| compound | space group | case | method | remark | Seebeck coefficient at 600 K (doping 1e+18 per cm³) [μV/K] | Seebeck coefficient at 600 K (doping 1e+19 per cm³) [μV/K] | Seebeck coefficient at 600 K (doping 1e+20 per cm³) [μV/K] | Seebeck coefficient at 600 K (doping 1e+21 per cm³) [μV/K] |
|---|---|---|---|---|---|---|---|---|
| AlScBi2O6 | P21/c, no. 14 | n-type carriers | HSE06+SOC | - | -703 | -506 | -317 | -158 |
| Sc2Se3 | R-3, no. 148 | n-type carriers | r²SCAN+SOC | The undoped crystal's own electrons and holes change the coefficient by 10 μV/K or more up to 10¹⁸ per cm³ at 900 K, and the second set's often at heavier doping and lower temperature too. Those values hang on the gap, and on giving electrons and holes the same relaxation time. r2SCAN usually makes a gap too narrow. HSE06 gives these bands a gap of 1.68 eV | -732 | -534 | -335 | -133 |
| K2GeF6 | P-3m1, no. 164 | p-type conduction | r²SCAN+SOC | The holes are so heavy that they may hop rather than move in bands, which the calculation assumes | 921 | 723 | 524 | 325 |
| La2Te2S | Cmc21, no. 36 | p-type conduction | r²SCAN+SOC | - | 675 | 477 | 285 | 120 |